Simulation summary

1. KBaNb2Se6 (space group Cm, monoclinic): LDA volume of the conventional unit cell (Z = 2) 493.4 Å³
2. HfZrFeNi (space group Amm2): r2SCAN+rVV10 volume of the conventional unit cell (8 atoms) 126.8 Å³